Calculated properties

Task: estimate the DFT (r2SCAN) result for MgZr3Pd12 in P4/mmm, no. 123.
Answer: K0 171 GPa

Task: estimate the r2SCAN+rVV10 result for Ca2PbO4 in Pbam, no. 55.
Answer: K0 122 GPa

Task: estimate the r2SCAN+rVV10 result for Ba2Sr2O(O2)3 in Pmma, no. 51.
Answer: K0 74 GPa

Q: What does DFT (PBEsol) give for GaNbO4 in Pnc2?
A: The K0 is 189 GPa.

Task: estimate the DFT (r2SCAN) result for LuZn2 in Imma, no. 74.
Answer: K0 82 GPa

Q: What does DFT (r2SCAN) give for ordered K0.75Li0.25Si in Pnma, no. 62?
A: The K0 is 20 GPa.

Task: estimate the DFT (r2SCAN) result for SrHf4(AsO4)6 in R-3.
Answer: K0 51 GPa

Task: estimate the r2SCAN+rVV10 result for Ba5AuP2O in Cmc21.
Answer: K0 34 GPa

Q: What does DFT (r2SCAN) give for ordered Ba0.5Ca0.5PdGa in P-3m1, no. 164?
A: The K0 is 58 GPa.

Task: estimate the DFT (r2SCAN) result for Hf2TiNi3PdAs4 in Pm, no. 6.
Answer: K0 145 GPa

Task: estimate the DFT (r2SCAN) result for ordered Ba0.5Ca0.5MgGa in P-3m1, no. 164.
Answer: K0 34 GPa

Q: What does DFT (r2SCAN) give for La2PtSn3 in Cm, no. 8?
A: The K0 is 74 GPa.